SrMg2As2 (P-3m1); DFT (r2SCAN); total magnetic moment: 0.00 μB/formula unit
PuF3 (P6_3/mmc); DFT (r2SCAN) (remark: the magnetic order is undecided); total magnetic moment: 5.0 μB/formula unit
Ti2Ga (P6_3/mmc); rev-vdW-DF2; total magnetic moment: 0.00 μB/formula unit
SrZnSiS4 (Ama2); hybrid DFT (HSE06); total magnetic moment: 0.00 μB/formula unit
Co2Te2ClBr (Pmm2); PBEsol+SOC; total magnetic moment: 0.00 μB/formula unit
InAsO4 (Cmcm); r²SCANh; total magnetic moment: 0.00 μB/formula unit
Na2Pd2N (P4/mmm); DFT (r2SCAN); total magnetic moment: 0.00 μB/formula unit
Sc2Fe (I4/mcm); DFT (PBE); total magnetic moment: 0.55 μB/formula unit
RuIr2VO8 (Cmm2); PBE+U; total magnetic moment: 0.30 μB/formula unit
GeNi6Ga (P4/mmm); DFT (r2SCAN); total magnetic moment: 1.32 μB/formula unit
KInSe2 (R-3m); r²SCAN+rVV10; total magnetic moment: 0.00 μB/formula unit
Sc5MoN6 (P-1); DFT (r2SCAN); total magnetic moment: 0.00 μB/formula unit
Sr2VO3F (P4/nmm); PBE+U (remark: another spin order may be lower); total magnetic moment: 2.00 μB/formula unit
BaCdBi2 (I4/mmm); r²SCAN+rVV10; total magnetic moment: 0.00 μB/formula unit
RbErS2 (R-3m); hybrid DFT (HSE06) (remark: other calculations of this phase find no net moment); total magnetic moment: 3.0 μB/formula unit
Ba4FeRe2O12 (C2/m); PBE+U (remark: other calculations of this phase find no net moment); total magnetic moment: 4.01 μB/formula unit
Y3AlC3 (P63/m); r²SCAN+rVV10; total magnetic moment: 0.00 μB/formula unit
Mg2Rh2Al (Immm); DFT (r2SCAN); total magnetic moment: 0.00 μB/formula unit
HfZr3Fe4Ge2Si2 (Pmm2); DFT (r2SCAN); total magnetic moment: 9.82 μB/formula unit
V2Ti2O7 (Fd-3m); HSE12s (remark: another spin order may be lower); total magnetic moment: 4.00 μB/formula unit
Ba5Mo3Tc2O15 (R-3m); DFT (r2SCAN); total magnetic moment: 0.00 μB/formula unit
VMnFeMg (P42/mmc); r²SCAN+rVV10 (remark: doubtful; another spin order may be lower); total magnetic moment: 3.58 μB/formula unit
Y11Fe12C18 (I4/mmm); DFT (r2SCAN) (remark: the magnetic order is undecided); total magnetic moment: 0.00 μB/formula unit
NiScRhO5 (Cc); hybrid DFT (HSE06); total magnetic moment: 0.00 μB/formula unit